Calculated properties

Calculations on barium tantalum niobium oxide (BaTaNbO6) (space group Cm) with AM05 yield a formation energy of -3.0 eV per atom.
Calculations on intermetallic VCr2 (space group I4/mmm) with RPA@r2SCAN yield a formation energy of -0.1 eV per atom.
Calculations on TaSi4C5 (space group Cm) with PET-OMat-S (machine-learned potential) yield a formation energy of 0.6 eV per atom.
With DFT (PBEsol), we obtain for Ga3AlNAs3 (space group Pm) a formation energy of -0.3 eV per atom.